First-principles data

| crystal | symmetry | functional | result |
|---|---|---|---|
| CaIr2Al3 | P4/mmm | GGA-PBEsol | unit cell volume 97.29 Å³; number of formula units Z 1; volume per atom 16.22 Å³ |
| Cs$_{4}$CdAs$_{2}$ | R-3m | HSE | unit cell volume (hexagonal axes) 1032 Å³; number of formula units Z 3 |
| Zn$_{2}$SeTe | R3m | GGA-PBE | unit cell volume (hexagonal axes) 316.8 Å³; number of formula units Z 3 |
| MoSSe | P3m1 | PBE+D3(BJ) | unit cell volume (Z = 4) 221.4 Å³; volume per atom 18.45 Å³ |